Calculated properties

Au$_{3}$CuIn$_{2}$Sn$_{6}$ in P$\bar{3}$m1, No. 164, (10$\bar{1}$0) face, 3.8-Å-thick slab by GGA-PBEsol => E$_{surf}$ 0.57 J/m2
YPt$_{3}$P in Pm, No. 6, neutral Y self-interstitial (Y$_{i}$), 30-atom supercell, elemental reference states by PET-OMAD-S (machine-learned potential) => ΔE$_{f}$ 0.72 eV
AuZn$_{2}$AlTe$_{4}$ in I$\bar{4}$2m, No. 121 by HSE06 => electron effective mass 0.11 m0
YCuBC in P4/nmm, No. 129 by PET-OMat-S (machine-learned potential) => cell volume per atom 12.6 Å3/atom
In$_{5}$Bi$_{3}$ in I4/mcm, No. 140 by r2SCAN+rVV10 => bulk modulus K 48 GPa
Hf$_{2}$Mn in Fd$\bar{3}$m, No. 227 by r²SCAN => rms atomic displacement of hafnium per Cartesian direction at 0 K 0.031 Å, rms atomic displacement of manganese per Cartesian direction at 0 K 0.042 Å
Cs4AgAuP2 in C2/m by r²SCAN => r²SCAN energy gap without spin-orbit interaction 1.01 eV
strontium hydroxide (Sr(OH)$_{2}$) in Pnma, No. 62, Sr-site vacancy (V$_{Sr}$) by r2SCAN with HSE06 band edges (remark: further charges may be stable) => zero-phonon line for electron capture in charge state -1 3.38 eV, E$_{rel}$ (e⁻ capture at q = -1) 1.69 eV, mean energy of the phonons coupled to electron capture by a center of charge -1 94 meV, classical NMP barrier (e⁻ capture, initial charge state -1) 0.42 eV, luminescence band maximum for radiative capture of an electron by the defect with charge -1 1.69 eV, FWHM at 300 K of the luminescence from electron capture by a centre of charge -1 0.96 eV
Na3Ag2F4Br in Cm by r2SCAN+D3(BJ) (remark: doubtful) => reciprocal of the direction-averaged inverse hole effective mass 2.602 m0
Pb$_{3}$Cd$_{2}$S$_{3}$F$_{4}$ in C2, No. 5 by r²SCAN => magnetic moment 0.00 μB/atom
La5Ni4 in C2/m by r²SCAN => n(La 5d) per atom summed over filled states 2.4, band center ε_5d − E$_{F}$ of occupied La states -1.71 eV, n(La 4f) per atom summed over filled states 0.2, band center ε_4f − E$_{F}$ of occupied La states -1.46 eV, n(Ni 3d) per atom summed over filled states 8.8, band center ε_3d − E$_{F}$ of occupied Ni states -1.89 eV
Mg6Te5Se in C2/m, -2.4% uniaxial strain along [010] by WC => reciprocal of the direction-averaged inverse hole effective mass 0.302 m0, strain-induced change in total energy 3.904 meV per atom, uniaxial stress σ (positive in tension) -2.073 GPa